ScHfIn (P4/nmm) was studied in DFT-r2SCAN, where its density equals 7.942 g/cc, its average nearest-neighbour interatomic distance equals 3.023 Å, its a equals 4.249 Å, its c lattice constant equals 7.836 Å and its average nearest-neighbor distance at the 9-coordinate In site equals 3.042 Å.